First-principles data

GGA-PBEsol run on BaSr3SeTe3 in Amm2, +1% biaxial strain in the (010) plane (remark: doubtful) finished: average electron effective mass = 0.36 m0
AK13 run on magnesium germanium arsenide in I-42d, at 2 GPa finished: average electron effective mass = 0.24 m0
LAK run on Sr2SbAsO6 in C2/m finished: average electron effective mass = 0.32 m0
HSE06+D3 run on CH4N2Se in P4/nmm, at 2 GPa finished: average electron effective mass = 0.72 m0
r²SCAN run on K3Li(SeO4)2 in P-3m1 finished: average electron effective mass = 0.64 m0
HSE06+D3(BJ) run on C18H4Cl4As4S4 in P-1, +1.5% uniaxial strain along [001] finished: average electron effective mass = 2.46 m0
TM run on RbBaHgBi in F-43m finished: average electron effective mass = 0.18 m0
v2-sregTM run on C5H12Se4 in I-4 (remark: doubtful) finished: average electron effective mass = 1.21 m0
r2SCAN+rVV10 run on Tl3YBi2Se6 in C2/m finished: average electron effective mass = 0.25 m0
PBEsol+D3 run on InSbSe in Pm finished: average electron effective mass = 0.35 m0
optPBE-vdW run on ZrV2O4 in Imma finished: average electron effective mass = 1.02 m0
r²SCAN run on Mg4CdHgS6 in P1, on the lattice of Mg4CdHgSe6 finished: average electron effective mass = 0.25 m0